Calculated properties

1. monoclinic PbCuNiF6 (space group C2/c): r2SCAN+U avg. Bader vol. (Pb) 22.2 Å^3, avg. Bader vol. (Cu) 8.8 Å^3, avg. Bader vol. (Ni) 8.8 Å^3, avg. Bader vol. (F) 14.6 Å^3
2. monoclinic SrLa5Sb6 (space group C2/m): r2SCAN+rVV10 avg. Bader vol. (Sr) 20.6 Å^3, avg. Bader vol. (La) 24.6 Å^3, avg. Bader vol. (Sb) 46.5 Å^3
3. cubic HfAgAuIn (space group F-43m): r²SCAN avg. Bader vol. (Hf) 14.5 Å^3, avg. Bader vol. (Ag) 19.8 Å^3, avg. Bader vol. (Au) 23.7 Å^3, avg. Bader vol. (In) 18.0 Å^3
4. tetragonal Hf2NbRh (space group P4/mmm): r²SCAN avg. Bader vol. (Hf) 15.2 Å^3, avg. Bader vol. (Nb) 19.8 Å^3, avg. Bader vol. (Rh) 22.9 Å^3
5. hexagonal Ba2LaAu6 (space group P6/mmm): r²SCAN avg. Bader vol. (Ba) 25.0 Å^3, avg. Bader vol. (La) 23.2 Å^3, avg. Bader vol. (Au) 27.8 Å^3
6. RbCaAlTe3 (space group Cmcm): r2SCAN+rVV10 avg. Bader vol. (Rb) 29.9 Å^3, avg. Bader vol. (Ca) 14.4 Å^3, avg. Bader vol. (Al) 8.8 Å^3, avg. Bader vol. (Te) 53.3 Å^3
7. orthorhombic Fe2Pt5Ga (space group Pbam): r²SCAN avg. Bader vol. (Fe) 9.7 Å^3, avg. Bader vol. (Pt) 17.3 Å^3, avg. Bader vol. (Ga) 10.2 Å^3
8. tetragonal AgZnIn4 (space group P4/mmm): r²SCAN avg. Bader vol. (Ag) 22.5 Å^3, avg. Bader vol. (Zn) 18.6 Å^3, avg. Bader vol. (In) 25.2 Å^3
9. Sc2Ru5B2Sb (space group P4/mbm): r²SCAN avg. Bader vol. (Sc) 10.0 Å^3, avg. Bader vol. (Ru) 16.9 Å^3, avg. Bader vol. (B) 7.9 Å^3, avg. Bader vol. (Sb) 16.8 Å^3
10. monoclinic Mn5As (space group C2/m): r²SCAN avg. Bader vol. (Mn) 13.2 Å^3, avg. Bader vol. (As) 19.6 Å^3
11. monoclinic K2ScUSe4 (space group P2/m): r2SCAN+rVV10 avg. Bader vol. (K) 21.2 Å^3, avg. Bader vol. (Sc) 11.5 Å^3, avg. Bader vol. (U) 22.2 Å^3, avg. Bader vol. (Se) 37.0 Å^3
12. hexagonal DyRhIn (space group P-62m): r²SCAN avg. Bader vol. (Dy) 16.9 Å^3, avg. Bader vol. (Rh) 24.4 Å^3, avg. Bader vol. (In) 21.5 Å^3
13. orthorhombic Y3Pd2Ag2 (space group Cmmm): r²SCAN avg. Bader vol. (Y) 16.6 Å^3, avg. Bader vol. (Pd) 23.4 Å^3, avg. Bader vol. (Ag) 29.7 Å^3
14. orthorhombic Sc3Ir2Ga9 (space group Immm): r²SCAN avg. Bader vol. (Sc) 11.8 Å^3, avg. Bader vol. (Ir) 21.8 Å^3, avg. Bader vol. (Ga) 16.8 Å^3
15. CsTlGeBr2Cl2 (space group I4mm): r2SCAN+rVV10 avg. Bader vol. (Cs) 37.5 Å^3, avg. Bader vol. (Tl) 33.7 Å^3, avg. Bader vol. (Ge) 16.1 Å^3, avg. Bader vol. (Br) 42.0 Å^3, avg. Bader vol. (Cl) 28.1 Å^3
16. monoclinic TiGe2O6 (space group C2/c): r²SCAN avg. Bader vol. (Ti) 7.1 Å^3, avg. Bader vol. (Ge) 7.5 Å^3, avg. Bader vol. (O) 15.5 Å^3
17. orthorhombic Sr3Au8Sn3 (space group Pnnm): r²SCAN avg. Bader vol. (Sr) 18.6 Å^3, avg. Bader vol. (Au) 25.6 Å^3, avg. Bader vol. (Sn) 22.0 Å^3
18. monoclinic Nb2NiS4 (space group C2/m): r²SCAN avg. Bader vol. (Ni) 10.4 Å^3, avg. Bader vol. (Nb) 12.8 Å^3, avg. Bader vol. (S) 20.5 Å^3
19. tetragonal HfPd5Sn (space group P4/mmm): r²SCAN avg. Bader vol. (Hf) 12.4 Å^3, avg. Bader vol. (Pd) 18.0 Å^3, avg. Bader vol. (Sn) 18.1 Å^3
20. triclinic C14H14Cu2I2N4 (space group P-1): r2SCAN+rVV10 avg. Bader vol. (Cu) 14.0 Å^3, avg. Bader vol. (C) 9.7 Å^3, avg. Bader vol. (N) 12.8 Å^3, avg. Bader vol. (H) 6.2 Å^3, avg. Bader vol. (I) 48.3 Å^3
21. Sr2Zn4GaAl3 (space group P-4m2): r²SCAN avg. Bader vol. (Sr) 19.1 Å^3, avg. Bader vol. (Zn) 23.3 Å^3, avg. Bader vol. (Ga) 22.0 Å^3, avg. Bader vol. (Al) 17.4 Å^3
22. C14 Laves phase ThMn2 (space group P63/mmc): r²SCAN avg. Bader vol. (Th) 25.5 Å^3, avg. Bader vol. (Mn) 17.9 Å^3
23. orthorhombic BaMgGaAl2 (space group Imm2): r²SCAN avg. Bader vol. (Ba) 27.5 Å^3, avg. Bader vol. (Mg) 8.2 Å^3, avg. Bader vol. (Ga) 34.0 Å^3, avg. Bader vol. (Al) 26.3 Å^3
24. hexagonal La6CoZn2 (space group P-62m): r²SCAN avg. Bader vol. (La) 28.8 Å^3, avg. Bader vol. (Co) 22.1 Å^3, avg. Bader vol. (Zn) 30.0 Å^3
25. orthorhombic TlCo2PaO6 (space group Cmcm): r2SCAN+U avg. Bader vol. (Tl) 35.6 Å^3, avg. Bader vol. (Co) 10.9 Å^3, avg. Bader vol. (Pa) 15.9 Å^3, avg. Bader vol. (O) 16.8 Å^3
26. monoclinic CaIrZn (space group C2/m): r²SCAN avg. Bader vol. (Ca) 14.1 Å^3, avg. Bader vol. (Ir) 28.3 Å^3, avg. Bader vol. (Zn) 19.2 Å^3
27. LaAu2Zn4 (space group P42/mnm): r²SCAN avg. Bader vol. (La) 21.6 Å^3, avg. Bader vol. (Au) 24.7 Å^3, avg. Bader vol. (Zn) 14.8 Å^3
28. monoclinic K2CoCl4 (space group P21/c): r2SCAN+U+rVV10 avg. Bader vol. (K) 21.3 Å^3, avg. Bader vol. (Co) 12.9 Å^3, avg. Bader vol. (Cl) 34.0 Å^3
29. Ac2Ge2O7 (space group P1): r²SCAN avg. Bader vol. (Ac) 21.4 Å^3, avg. Bader vol. (Ge) 8.1 Å^3, avg. Bader vol. (O) 15.7 Å^3
30. SrCaZn10 (space group Pmmm): r²SCAN avg. Bader vol. (Sr) 18.6 Å^3, avg. Bader vol. (Ca) 14.3 Å^3, avg. Bader vol. (Zn) 17.9 Å^3
31. rhombohedral CsNa2LaCl6 (space group R3): r2SCAN+rVV10 avg. Bader vol. (Cs) 38.8 Å^3, avg. Bader vol. (Na) 9.1 Å^3, avg. Bader vol. (La) 21.8 Å^3, avg. Bader vol. (Cl) 35.9 Å^3
32. RbKHg2Cl6 (space group C2/c): r2SCAN+rVV10 avg. Bader vol. (Rb) 27.4 Å^3, avg. Bader vol. (K) 20.5 Å^3, avg. Bader vol. (Hg) 24.0 Å^3, avg. Bader vol. (Cl) 33.3 Å^3